Simulation summary

According to PBEsol, HfZr₂N₃ (space group No. 71) has a conventional cell volume (12 atoms) of 140.0 Å³.